GeMg3S4 in I-42m, no. 121 / r2SCAN meta-GGA / cell volume V: 383.4 Å³ / number of formula units Z: 2